Simulation summary

formula, space group, case, theory, remark, result
monoclinic Cu2GeSe3, Cc, "point defect Sb_Ge, in the growth that favours it most", r²SCAN with HSE06 band edges, further charges may be stable, formation energy with Fermi level at valence band top (charge -1) 1.59 eV
orthorhombic TaTlS3, Pnma, "point defect Ta_i, in the growth that favours it most", r²SCAN with HSE06 band edges, further charges may be stable, formation energy with Fermi level at valence band top (charge +5) -2.66 eV; formation energy with Fermi level at valence band top (charge +4) -1.68 eV; formation energy with Fermi level at valence band top (charge +3) -0.65 eV; formation energy with Fermi level at valence band top (charge +2) 0.40 eV; formation energy with Fermi level at valence band top (charge +1) 1.48 eV; formation energy with Fermi level at valence band top (charge 0) 2.57 eV
In4As3P, P-43m, "Sn on In's site, in the growth that favours it most", r²SCAN+rVV10 with HSE06 band edges, -, formation energy with Fermi level at valence band top (charge +1) -0.53 eV; formation energy with Fermi level at valence band top (charge 0) 0.12 eV
monoclinic HfCu2Te3, C2/m, "point defect H_i, in the growth that favours it most", r²SCAN with HSE06 band edges, -, formation energy with Fermi level at valence band top (charge +1) 1.59 eV; formation energy with Fermi level at valence band top (charge 0) 1.73 eV; formation energy with Fermi level at valence band top (charge -1) 1.89 eV
1T-PtS2, -, "point defect V_Pt, in the growth that favours it most", r²SCAN+rVV10 with HSE06 band edges, -, formation energy with Fermi level at valence band top (charge +2) 2.78 eV; formation energy with Fermi level at valence band top (charge +1) 3.19 eV; formation energy with Fermi level at valence band top (charge 0) 2.92 eV; formation energy with Fermi level at valence band top (charge -1) 3.76 eV; formation energy with Fermi level at valence band top (charge -2) 4.60 eV; formation energy with Fermi level at valence band top (charge -3) 5.83 eV
monoclinic Nb3CuO8, P21/c, "point defect N_O, site 4e at 0.35 0.6 0.54, in the growth that favours it most", r²SCAN with HSE06 band edges, -, formation energy with Fermi level at valence band top (charge 0) 3.58 eV; formation energy with Fermi level at valence band top (charge -1) 3.62 eV
Aurivillius-phase W2Bi2O9, Pbcn, "point defect Bi_i, in the growth that favours it most", r²SCAN with HSE06 band edges, -, formation energy with Fermi level at valence band top (charge +3) -6.44 eV
rhombohedral YRbO2, R-3m, "point defect N_O, in the growth that favours it most", r²SCAN with HSE06 band edges, -, formation energy with Fermi level at valence band top (charge +2) 0.19 eV; formation energy with Fermi level at valence band top (charge +1) 0.86 eV; formation energy with Fermi level at valence band top (charge 0) 2.28 eV; formation energy with Fermi level at valence band top (charge -1) 4.77 eV